DFT results

| compound | space group | theory | result |
|---|---|---|---|
| orthorhombic CrRb₂I₂Cl₂ | Cmce | r2SCAN+U+rVV10 | m_e*[001] 2.2 m0; electron effective mass along a 3.5 m0; electron effective mass along b 4.0 m0 |
| tetragonal AmLaRa₂O₆ | I4/m | r2SCAN | in-plane (ab) electron effective mass 16 m0 |